First-principles data

formula, symmetry, functional, result
Al3Si2Zr2, "C2/m, monoclinic", r2SCAN, mean interband ε″ (800–2500 nm) 36
FePtSb6, "Pn-3, cubic", r2SCAN, magnetic moment per atom 0.00 μB per atom